DFT results

compound & symmetry & theory & remark & result \\
\hline
WMoO5 & Amm2 & vdW-DF-C09 & - & unit cell volume (Z = 2) 184.6 Å³ \\
ReSSe & P-3m1, no. 164 & optB88-vdW & - & conventional cell volume 116.7 Å³; number of formula units Z 2; volume per atom 19.45 Å³ \\
AgCuNiSn & Pmm2, no. 25 & PBE & - & unit cell volume 124.9 Å³; number of formula units Z 2; volume per atom 15.61 Å³ \\
Pb2SeTe & R3m, no. 160 & SOGGA & - & unit cell volume (hexagonal axes, 12 atoms) 370.3 Å³ \\
Ca4PtO6 & R-3c, no. 167 & r2SCAN & - & volume of the unit cell (hexagonal axes, Z = 6) 842.8 Å³; volume per atom 12.77 Å³ \\
ZnInSbSe & R3m, no. 160 & rMS-RPBEl & - & volume of the unit cell (hexagonal axes) 359.6 Å³; number of atoms in the cell 12; volume per atom 29.97 Å³ \\
Pd5Hg2In4 & I4/mmm, no. 139 & r2SCAN & - & conventional cell volume 396.2 Å³; number of atoms in the cell 22; volume per atom 18.01 Å³ \\
NaCl-type ErP & - & PBEsol & not the ground state & unit-cell volume 171.4 Å³; number of atoms in the cell 8; volume per atom 21.43 Å³ \\
BaLaPd2Sb2 & P-3m1, no. 164 & PBEsol & - & unit-cell volume 161.2 Å³; number of formula units Z 1 \\
MoO3 & Cmcm & r2SCAN & - & cell volume V (16 atoms) 228.6 Å³ \\
Zr2Ag & I4/mmm, no. 139 & RPBE & - & unit cell volume (Z = 2) 132.4 Å³ \\
TiFeCoGa & F-43m, no. 216 & r2SCAN & - & cell volume V (16 atoms) 191.0 Å³; volume per atom 11.94 Å³ \\
fluorite HfH2 & Fm-3m, no. 225 & r2SCAN & - & cell volume V 103.3 Å³; number of formula units Z 4; volume per atom 8.608 Å³ \\
rutile TiO2 & P4_2/mnm, no. 136 & PBE & - & conventional cell volume 64.15 Å³; number of atoms in the cell 6 \\
W2O3 & R-3c, no. 167 & r2SCAN & - & unit cell volume (hexagonal axes) 320.1 Å³; number of atoms in the cell 30 \\
MnNi2 & Immm & r2SCAN & - & unit-cell volume (Z = 2) 68.16 Å³; volume per atom 11.36 Å³ \\